Simulation summary

According to DFT (r2SCAN), intermetallic La₆CuAu₅ [Immm] has an average Bader charge of La of 1.45 e, an average Bader charge of Cu of -1.08 e and an average Bader charge of Au of -1.53 e.

According to DFT (r2SCAN), intermetallic RbPb [I4₁/acd] has an average Bader charge of Rb of 0.71 e and an average Bader charge of Pb of -0.71 e.

According to DFT (r2SCAN), intermetallic Zr₂Pd₂AlBi [I-42d] has an average Bader charge of Zr of 1.63 e, an average Bader charge of Pd of -1.98 e, an average Bader charge of Al of 1.16 e and an average Bader charge of Bi of -0.47 e.

At the DFT (r2SCAN) level, intermetallic Y₄Mg₃Fe₂ [P2/m] shows an average Bader charge of Y of 1.17 e, an average Bader charge of Mg of -0.11 e and an average Bader charge of Fe of -2.18 e.